Calculated properties

Within HISS, Hf2ZrCo [No. 36] is found to have a unit-cell volume (16 atoms) of 314.6 Å³ and a volume per atom of 19.66 Å³.
Within r2SCAN+rVV10, SnS [P63mc] is found to have a unit-cell volume (8 atoms) of 209.8 Å³.
Cs2InVBr6 [No. 225] was studied in r2SCAN+U+rVV10, where its unit-cell volume equals 1392 Å³ and its number of atoms in the cell equals 40.
CaHOF [No. 31] was studied in PBEsol, where its unit-cell volume equals 95.36 Å³ and its number of atoms in the cell equals 8.
Within HSE06, Zn7Se6Te [No. 160] is found to have a unit-cell volume (hexagonal axes) of 1007 Å³ and a number of atoms in the cell of 42.
RuRhPt4 [No. 123] was studied in r2SCAN, where its unit-cell volume equals 88.68 Å³ and its number of atoms in the cell equals 6.
Within HISS+SOC, NaNbO2 [P-6m2] is found to have a unit-cell volume (4 atoms) of 43.78 Å³.
aluminium oxyfluoride (AlOF) [No. 63] was studied in HSE06+D3, where its unit-cell volume equals 126.1 Å³ and its number of atoms in the cell equals 12.